DFT results

- GaTiSbO6 [P4_2nm, #102]: r²SCAN largest squared electromechanical coupling factor for thickness-shear vibration 0.2 %, thin-film piezo coefficient e31f (max.) 0.35 C/m2, largest piezoelectric energy harvesting (PEH) figure of merit 0.66 GPa
- (001)-oriented Pr4N2Te3 surface [Pnma, #62], top layer Te, then Pr: r2SCAN+rVV10 (remark: 4f levels left out) direction-averaged surface stress (tensile positive) 0.6 N/m